## trigonal Co₃MnGe₂(101̄4) surface in P3̄m1
r2SCAN meta-GGA results
vacuum work function: 4.6 eV

## KPtGa2 in P21/c, (10-1) surface
r²SCAN+rVV10 results
vacuum work function: 3.1 eV

## trigonal Al₄Cu₂Ni₃Pt(112̄0) surface in P3m1, 6.0 Å thick layer
HSE06 hybrid DFT results
vacuum work function: 4.6 eV

## tetragonal Al₃CoRu₂(100) surface in P4/nmm, 4.1 Å thick layer
DFT (PBEsol) results
vacuum work function: 4.7 eV